DFT results

When orthorhombic KU2Se6 (Immm) is calculated with r2SCAN+rVV10, the bare Drude plasma energy is 3.64 eV, the lowest bare plasma energy over all polarisations is 0.15 eV, the lowest plasmon energy ħω_pl is 15.50 eV, the opaque-surface solar absorptance α_sol is 62 % and the energy width ΔE of the hyperbolic window is 1.33 eV.
We ran r²SCAN on CsCl-type LaAg (Pm-3m) and found that its bare Drude plasma energy is 5.06 eV, its lowest plasmon energy ħω_pl is 10.74 eV, its Q_LSP (−ε′/ε″) at 633 nm is 0.22, its opaque-surface solar absorptance α_sol is 42 %, its luminous transmittance T_lum for a 10 nm thin film is 34 % and its average imaginary part of the interband relative permittivity (800–2500 nm) is 22.
We ran r²SCAN on orthorhombic LaCu6Au6 (Immm) and found that its bare Drude plasma energy is 4.76 eV, its lowest bare plasma energy over all polarisations is 3.92 eV, its Q_LSP (−ε′/ε″) at 633 nm is 0.71, its opaque-surface solar absorptance α_sol is 31 %, its luminous transmittance T_lum for a 10 nm thin film is 32 % and its energy width ΔE of the hyperbolic window is 0.00 eV.
When La2RhZn2 (C2/m) is calculated with r²SCAN, the bare Drude plasma energy is 3.05 eV, the lowest bare plasma energy over all polarisations is 2.67 eV, the lowest plasmon energy ħω_pl is 11.86 eV, the Q_LSP (−ε′/ε″) at 633 nm is 0.43, the opaque-surface solar absorptance α_sol is 40 % and the luminous transmittance T_lum for a 10 nm thin film is 32 %.
We ran r²SCAN on hexagonal LaNi6Ga4 (P-6m2) and found that its bare Drude plasma energy is 3.43 eV, its lowest bare plasma energy over all polarisations is 3.25 eV, its lowest plasmon energy ħω_pl is 14.45 eV, its Q_LSP (−ε′/ε″) at 633 nm is 0.32, its opaque-surface solar absorptance α_sol is 41 % and its luminous transmittance T_lum for a 10 nm thin film is 29 %.
When monoclinic Ag7Al3 (C2/m) is calculated with r²SCAN, the bare Drude plasma energy is 7.64 eV, the lowest bare plasma energy over all polarisations is 7.04 eV, the lowest plasmon energy ħω_pl is 9.18 eV, the Q_LSP (−ε′/ε″) at 633 nm is 0.91, the opaque-surface solar absorptance α_sol is 22 % and the luminous transmittance T_lum for a 10 nm thin film is 28 %.
When cubic Zr4Os2N (Fd-3m) is calculated with r²SCAN, the bare Drude plasma energy is 1.61 eV, the lowest plasmon energy ħω_pl is 15.42 eV, the opaque-surface solar absorptance α_sol is 42 %, the luminous transmittance T_lum for a 10 nm thin film is 17 % and the average imaginary part of the interband relative permittivity (800–2500 nm) is 42.
We ran r²SCAN on orthorhombic SrIr5Zn7 (Imm2) and found that its bare Drude plasma energy is 2.62 eV, its lowest bare plasma energy over all polarisations is 1.86 eV, its lowest plasmon energy ħω_pl is 13.84 eV, its Q_LSP (−ε′/ε″) at 633 nm is 0.10, its opaque-surface solar absorptance α_sol is 40 % and its luminous transmittance T_lum for a 10 nm thin film is 23 %.
When tetragonal AgZn2In2 (P4/mbm) is calculated with r²SCAN, the bare Drude plasma energy is 8.46 eV, the lowest bare plasma energy over all polarisations is 7.68 eV, the lowest plasmon energy ħω_pl is 10.74 eV, the Q_LSP (−ε′/ε″) at 633 nm is 1.7, the opaque-surface solar absorptance α_sol is 13 % and the luminous transmittance T_lum for a 10 nm thin film is 15 %.
When orthorhombic Pd6Pt5Sn (Cmmm) is calculated with r²SCAN, the bare Drude plasma energy is 5.01 eV, the lowest bare plasma energy over all polarisations is 4.42 eV, the Q_LSP (−ε′/ε″) at 633 nm is 0.77, the opaque-surface solar absorptance α_sol is 26 %, the luminous transmittance T_lum for a 10 nm thin film is 22 % and the energy width ΔE of the hyperbolic window is 0.00 eV.
When tetragonal PtB (I4/mmm) is calculated with r²SCAN, the bare Drude plasma energy is 3.56 eV, the lowest bare plasma energy over all polarisations is 2.52 eV, the lowest plasmon energy ħω_pl is 17.89 eV, the opaque-surface solar absorptance α_sol is 57 %, the luminous transmittance T_lum for a 10 nm thin film is 32 % and the energy width ΔE of the hyperbolic window is 0.00 eV.
When hexagonal CoNi5 (P-6m2) is calculated with r²SCAN, the bare Drude plasma energy is 6.90 eV, the lowest bare plasma energy over all polarisations is 6.02 eV, the Q_LSP (−ε′/ε″) at 633 nm is 0.58, the opaque-surface solar absorptance α_sol is 27 %, the luminous transmittance T_lum for a 10 nm thin film is 17 % and the energy width ΔE of the hyperbolic window is 0.00 eV.
We ran r²SCAN on cubic Zn7Ga (Fm-3m) and found that its bare Drude plasma energy is 11.30 eV, its lowest plasmon energy ħω_pl is 12.54 eV, its Q_LSP (−ε′/ε″) at 633 nm is 6.5, its opaque-surface solar absorptance α_sol is 8 %, its luminous transmittance T_lum for a 10 nm thin film is 22 % and its average imaginary part of the interband relative permittivity (800–2500 nm) is 30.
We ran r2SCAN+rVV10 on cubic PdSb3 (Im-3) and found that its bare Drude plasma energy is 3.65 eV, its lowest plasmon energy ħω_pl is 15.52 eV, its Q_LSP (−ε′/ε″) at 633 nm is 0.06, its opaque-surface solar absorptance α_sol is 42 %, its luminous transmittance T_lum for a 10 nm thin film is 20 % and its average imaginary part of the interband relative permittivity (800–2500 nm) is 29.
When rhombohedral NiPd2Ge4 (R-3m) is calculated with r²SCAN, the bare Drude plasma energy is 6.23 eV, the lowest bare plasma energy over all polarisations is 4.35 eV, the lowest plasmon energy ħω_pl is 16.72 eV, the Q_LSP (−ε′/ε″) at 633 nm is 0.27, the opaque-surface solar absorptance α_sol is 34 % and the luminous transmittance T_lum for a 10 nm thin film is 22 %.
We ran r2SCAN+rVV10 on Ca4Bi2N (I4/mmm) and found that its bare Drude plasma energy is 2.49 eV, its lowest bare plasma energy over all polarisations is 2.19 eV, its lowest plasmon energy ħω_pl is 1.58 eV, its width Δ(ħω) of the transparency band above the plasmon is 0.00 eV, its opaque-surface solar absorptance α_sol is 68 % and its luminous transmittance T_lum for a 10 nm thin film is 88 %.
When tetragonal Mg2CuIn8 (P4/mmm) is calculated with r²SCAN, the bare Drude plasma energy is 7.80 eV, the lowest plasmon energy ħω_pl is 11.49 eV, the Q_LSP (−ε′/ε″) at 633 nm is 2.0, the opaque-surface solar absorptance α_sol is 12 %, the luminous transmittance T_lum for a 10 nm thin film is 14 % and the energy width ΔE of the hyperbolic window is 0.00 eV.
When tetragonal Pd7SnBi2As2 (I4/mmm) is calculated with r²SCAN, the bare Drude plasma energy is 4.38 eV, the lowest bare plasma energy over all polarisations is 1.59 eV, the lowest plasmon energy ħω_pl is 14.04 eV, the Q_LSP (−ε′/ε″) at 633 nm is 0.62, the opaque-surface solar absorptance α_sol is 32 % and the luminous transmittance T_lum for a 10 nm thin film is 21 %.
We ran r²SCAN on monoclinic ScTa5C6 (C2/m) and found that its bare Drude plasma energy is 5.83 eV, its lowest bare plasma energy over all polarisations is 5.37 eV, its lowest plasmon energy ħω_pl is 23.07 eV, its Q_LSP (−ε′/ε″) at 633 nm is 0.59, its opaque-surface solar absorptance α_sol is 40 % and its luminous transmittance T_lum for a 10 nm thin film is 54 %.
We ran r²SCAN on cubic PdCuAl2 (Fm-3m) and found that its bare Drude plasma energy is 7.66 eV, its lowest plasmon energy ħω_pl is 16.62 eV, its opaque-surface solar absorptance α_sol is 34 %, its luminous transmittance T_lum for a 10 nm thin film is 21 % and its average imaginary part of the interband relative permittivity (800–2500 nm) is 2.4.
When monoclinic Sr2In3Ge (Cm) is calculated with r²SCAN, the bare Drude plasma energy is 3.05 eV, the lowest bare plasma energy over all polarisations is 2.29 eV, the lowest plasmon energy ħω_pl is 11.48 eV, the opaque-surface solar absorptance α_sol is 44 %, the luminous transmittance T_lum for a 10 nm thin film is 17 % and the energy width ΔE of the hyperbolic window is 0.00 eV.
When tetragonal TaPdPt6 (P4/mmm) is calculated with r²SCAN, the bare Drude plasma energy is 5.09 eV, the lowest bare plasma energy over all polarisations is 4.87 eV, the opaque-surface solar absorptance α_sol is 34 %, the luminous transmittance T_lum for a 10 nm thin film is 10 %, the energy width ΔE of the hyperbolic window is 0.00 eV and the average imaginary part of the interband relative permittivity (800–2500 nm) is 46.
When BaRhZn2In (P4/mmm) is calculated with r²SCAN, the bare Drude plasma energy is 2.99 eV, the lowest plasmon energy ħω_pl is 11.50 eV, the opaque-surface solar absorptance α_sol is 57 %, the luminous transmittance T_lum for a 10 nm thin film is 28 %, the energy width ΔE of the hyperbolic window is 0.00 eV and the average imaginary part of the interband relative permittivity (800–2500 nm) is 8.4.
We ran r2SCAN+rVV10 on Mg2In2Bi (P-1) and found that its bare Drude plasma energy is 7.18 eV, its lowest bare plasma energy over all polarisations is 6.69 eV, its lowest plasmon energy ħω_pl is 11.32 eV, its Q_LSP (−ε′/ε″) at 633 nm is 0.87, its opaque-surface solar absorptance α_sol is 21 % and its luminous transmittance T_lum for a 10 nm thin film is 13 %.